r2SCAN with HSE06 band edges gives Co on the Cu site in TiCu2Te3 in C2/m (4i site, fractional coordinates 0.05, 0, 0.15, growth regime where this defect forms most readily) a defect formation energy at the valence band maximum (q = 0) of 0.13 eV and a defect formation energy at the valence band maximum (q = -1) of 0.69 eV.
r2SCAN+rVV10 with HSE06 band edges gives a Se monovacancy in Zn2TeSe in I-42d (Δμ at the growth limit of lowest defect ΔHf) (remark: further charges may be stable) a defect formation energy at the valence band maximum (q = +2) of 0.38 eV, a defect formation energy at the valence band maximum (q = +1) of 1.70 eV, a defect formation energy at the valence band maximum (q = 0) of 2.17 eV, a defect formation energy at the valence band maximum (q = -1) of 3.91 eV and a defect formation energy at the valence band maximum (q = -2) of 5.56 eV.
r2SCAN with HSE06 band edges predicts that a B monovacancy in BaZnBO3F in P-6 (Δμ at the growth limit of lowest defect ΔHf) (remark: further charges may be stable) has a defect formation energy at the valence band maximum (q = -3) of 14.06 eV.
r2SCAN with HSE06 band edges predicts that Se on the S site in SnRhS in P21/c (Δμ at the growth limit of lowest defect ΔHf) has a defect formation energy at the valence band maximum (q = 0) of 0.18 eV.